Q: What does PBE give for AgAl7 in R-3m, No. 166?
A: The cell volume (hexagonal axes, Z = 3) is 399.2 Å³ and the volume per atom is 16.63 Å³.

Task: estimate the PBEsol result for ZrRuCoGa in F-43m, No. 216.
Answer: unit cell volume 227.9 Å³ and number of formula units Z 4